{"compound": "stannite Cu2ZnSiTe4", "space_group": "I-42m", "method": "r2SCAN+rVV10", "maximum thickness-extensional electromechanical coupling k_t² [%]": 0.1, "maximum longitudinal piezoelectric strain coefficient [pC/N]": 1.12, "piezoelectric coefficient e33 along the direction of its maximum [C/m2]": 0.09, "largest transverse piezoelectric stress coefficient e31,f of a film clamped in plane [C/m2]": 0.09, "piezoelectric voltage coefficient g33 along the direction of its maximum [mV m/N]": 10.0, "max. harvester FoM e31,f²/ε [GPa]": 0.1}